First-principles data

r2SCAN+rVV10 gives a film of Al(110) (Fm-3m) on AlInAs2(100) (P-4m2) [zincblende (110)], coincidence cell 3 (remark: this method failed a lab check: work of separation) a separation work of 0.932 J/m^2.
DFT (r2SCAN) predicts that Zr3Ni2Ga6 intermetallic (space group Pmmn) has an E_form of -0.58 eV atom⁻¹.
DFT (r2SCAN) gives Al4S4SeTe (space group Imm2) an E_form of -1.12 eV atom⁻¹.
hybrid DFT (HSE06) predicts that Mg2NbN3 (magnesium niobium nitride) (space group C2/c) has a calculated E_gap of 2.31 eV.
DFT (r2SCAN) predicts that Ti10BC5Si4 (space group P2/m) has a volume of 12.5 Å³ per atom.
r2SCAN+rVV10 gives BaRhPdBi2 (space group P21/m) a volume of 25.3 Å³ per atom.
DFT (r2SCAN) gives La2YMg5 intermetallic (space group I4/mmm) an electric field gradient Vzz at La of -8.50 ×10²¹ V/m², a lanthanum electric field gradient (EFG) asymmetry parameter of 0.00, a La quadrupolar coupling magnitude of 42.3 MHz, a maximum lanthanum nuclear quadrupole resonance (NQR) frequency of 9.07 MHz, an electric field gradient Vzz at Y of -1.07 ×10²¹ V/m² and an yttrium electric field gradient (EFG) asymmetry parameter of 0.00.
DFT (PBEsol) predicts that OsAg2CuO4 (osmium silver copper oxide) (space group P2/m) has a volume of 12.5 Å³ per atom.
r2SCAN+D3(BJ) predicts that the (11-20) corundum-type O3Ti2 surface (space group R-3c) (5.0 Å film) has a DOS near EF (about ±0.2 eV) of 0.416 states/eV per atom.
DFT (r2SCAN) gives TiCuSi (titanium copper silicide) (space group Pnma) a plasma frequency ωp of 2.7 eV, a Fermi velocity vF (rms) of 0.25 ×10⁶ m/s, a N_↑(EF) + N_↓(EF) of 0.57 per eV per atom, a λe-ph of 0.27, a transport electron-phonon coupling constant of 0.29 and a phonon energy at which the cumulative transport electron-phonon coupling reaches half its total of 25 meV.
DFT (r2SCAN) predicts that the (001) surface of Mn4CoAl5 (space group P4/mmm) (ending in Mn over Al, Mn, Al, Mn, Al and Co) has a WF of 3.81 eV.
DFT (r2SCAN) predicts that Ca4UN4 (calcium uranium nitride) (space group C2/m) has a distance to the convex hull of 26 meV per atom, a cohesive energy (E_coh) of 4.99 eV atom⁻¹, a crystal density of 4.91 g/cm3 and a formation energy with SOC of -1.346 eV atom⁻¹.
r2SCAN+rVV10 with HSE06 band edges gives Mg on Al's site in In7AlP8 (space group F-43m) (in the growth that favours it most) a midgap formation energy of 0.16 eV.
DFT (r2SCAN) gives Mn2Ni9Ga intermetallic (space group P4/mmm) an imaginary dielectric function ε2 (interband only) at 3 eV of 15 and an imaginary dielectric function ε2 (interband only) at 5 eV of 6.3.
hybrid DFT (HSE06) gives Nb_Sr in Sr2NbN3 (strontium niobium nitride) (space group C2/c) (site 8f at 0.23 0.12 0.42) an ε(3+/2+) − Ev of 2.12 eV, an Ec − ε(3+/2+) of 1.24 eV, an ε(2+/1+) − Ev of 2.40 eV, an Ec − ε(2+/1+) of 0.96 eV, an ε(1+/0) − Ev of 2.69 eV and a donor ionization energy (1+/0) of 0.67 eV.
DFT (LDA) gives Ga2In3NSb4 (space group Imm2) a DOS near EF (about ±0.2 eV) of 0.174 states/eV per atom.
PET-OMat-S (machine-learned potential) gives Cd2S2Se3Zn3 (space group Imm2) a volume of 24.5 Å³ per atom.
MACE-MPA-0 (machine-learned potential) predicts that BeCd5S4Te2 (space group P3m1) has a Voigt–Reuss–Hill shear modulus of 14.96 GPa, a modulus of elasticity (Hill average) of 40.50 GPa, an elastic stiffness constant C11 of 62.82 GPa, an elastic stiffness constant C12 of 34.86 GPa, an elastic stiffness constant C13 of 33.24 GPa and an elastic stiffness constant C33 of 90.27 GPa.
DFT (r2SCAN) predicts that CuAg2Zn intermetallic (space group P4mm) has a copper 3d occupation number per atom of 9.8, an occupied Cu 3d band centre relative to EF of -3.02 eV, a silver 4d occupation number per atom of 9.9, an occupied Ag 4d band centre relative to EF of -5.00 eV, a zinc 3d occupation number per atom of 10 and an occupied Zn 3d band centre relative to EF of -7.75 eV.
r2SCAN+rVV10 gives amorphous Si29.4K7.8O62.8 (remark: a learned potential made the glass; this method failed its lab check; its conductivities tend to be low) a κAF at 600 K of 0.948 W/m·K.
DFT (PBEsol) predicts that Ta7Pd6 intermetallic (space group R-3m) has a DOS near EF (about ±0.4 eV) of 0.877 states/eV per atom, a Voigt–Reuss–Hill shear modulus of 100.5 GPa, a modulus of elasticity (Hill average) of 263.7 GPa, an elastic stiffness constant C11 of 400.1 GPa, an elastic stiffness constant C12 of 156.5 GPa and an elastic stiffness constant C13 of 149.6 GPa.
DFT (r2SCAN) gives UPu4S10 (uranium plutonium sulfide) (space group I4/m) a cohesive energy (E_coh) of 5.02 eV atom⁻¹, a crystal density of 7.50 g/cm3 and a formation energy with SOC of -1.829 eV atom⁻¹.
DFT (r2SCAN) gives CsTlRuF6 (cesium thallium ruthenium fluoride) (space group Imm2) an electric field gradient Vzz at Tl of -7.33 ×10²¹ V/m², a thallium electric field gradient (EFG) asymmetry parameter of 0.82, an electric field gradient Vzz at Ru of 21.5 ×10²¹ V/m², a ruthenium electric field gradient (EFG) asymmetry parameter of 0.09, a Ru quadrupolar coupling magnitude of 239 MHz and a maximum ruthenium nuclear quadrupole resonance (NQR) frequency of 71.6 MHz.
r2SCAN+U predicts that a disordered solid solution of GdTi0.625Al0.375O3 (space group Pnma) has an E_form of -3.58 eV atom⁻¹.